Computed values

Pd5Te7 (C2/m); r²SCAN; Re(ε) at 633 nm -14; imaginary part of the relative permittivity at 633 nm 19
Sc-Ni-Ga compound Sc2Ni6Ga (C2/m); r²SCAN; Re(ε) at 633 nm -5.0; imaginary part of the relative permittivity at 633 nm 21
Cr5Al8 (R3m); r²SCAN; Re(ε) at 633 nm 4.5; imaginary part of the relative permittivity at 633 nm 26
TiCo5 (Cmmm); r²SCAN; Re(ε) at 633 nm 3.5; imaginary part of the relative permittivity at 633 nm 29